formula	space group	method	PV cell efficiency (lamp illumination) [%]	fill factor under lamp illumination [%]	short-circuit current per unit incident power under lamp illumination [mA/W]	Voc (lamp illumination) [V]
CdZn2TeSe2	No. 9	a photovoltaic cell's simulation (drift-diffusion, with HSE06's gap and AMSET on r2SCAN's bands)	29.0	79	406	0.90